Simulation summary

- CaAuBi (F4̄3m), temperature: 300, doping: 20: a constant relaxation time in r2SCAN with spin-orbit coupling constant-relaxation-time thermoelectric power for 10²⁰ electrons/cm³ at 300 K -30 μV/K, S (p-type, 10²⁰ cm⁻³, 300 K, constant τ) -37 μV/K
- NaCaBi (P63/mmc), temperature: 300, doping: 20: a constant relaxation time in PBE with spin-orbit coupling constant-relaxation-time thermoelectric power for 10²⁰ electrons/cm³ at 300 K -149 μV/K, S (p-type, 10²⁰ cm⁻³, 300 K, constant τ) 68 μV/K
- Sr₂CaMgSn₂ (P4̄m2), temperature: 300, doping: 20: a constant relaxation time in r2SCAN with spin-orbit coupling constant-relaxation-time thermoelectric power for 10²⁰ electrons/cm³ at 300 K -137 μV/K, S (p-type, 10²⁰ cm⁻³, 300 K, constant τ) 100 μV/K
- Na₂PdH₆ (Fm3̄m), temperature: 300, doping: 20: a constant relaxation time in r2SCAN with spin-orbit coupling constant-relaxation-time thermoelectric power for 10²⁰ electrons/cm³ at 300 K -115 μV/K, S (p-type, 10²⁰ cm⁻³, 300 K, constant τ) 370 μV/K